Simulation summary

Hole self-trapping in RuGa3 intermetallic (space group P42/mnm) was studied in r²SCAN (remark: no self-trapped carrier was found), where its EST equals 0.00 eV.
Within GGA-PBEsol, scandium zirconium niobium germanide (Sc2ZrNbGe2) (space group P-4m2) is found to have an atomic volume of 19.3 Å^3/atom.